{"formula": "K2CuCdF6", "sg": "P4/mmm, #123", "xc": "r2SCAN", "largest local moment [μB]": 0.79, "J_s [T]": 0.00}
{"formula": "BaGaON", "sg": "P21, #4", "case": "NSP calculation", "xc": "r2SCAN", "density [g/cm3]": 5.92, "atomisation energy per atom [eV per atom]": 4.65}